Computed values

Formula & Symmetry & Method & Compression modulus [GPa] \\
\hline
tetragonal SrS$_{2}$ & I4/mcm & r²SCAN+rVV10 & 56 \\
orthorhombic Ba$_{2}$HgS$_{5}$ & Pnma & r²SCAN+rVV10 & 37 \\